First-principles data

Ti7C3 (R-3m)
functional: r²SCAN
bulk modulus K: 137 GPa

SrCaGe (P-62m)
functional: r²SCAN
bulk modulus K: 36 GPa